[r2SCAN] Ba₅InSi₂ [No. 140]: d ln M/d ln V = 1.00, bulk modulus under hydrostatic loading = 23.3 GPa